Simulation summary

[r²SCAN+U+rVV10] Ag1 Cl6 Cs2 Ni1 in I4/mmm: site moments (Ag) = -0.28 μB, site moments (Ni) = 1.56 μB